Simulation summary

At the r2SCAN+U+rVV10 level, KVI4 (P-1) shows a magnetic moment of 0.00 μB per formula unit.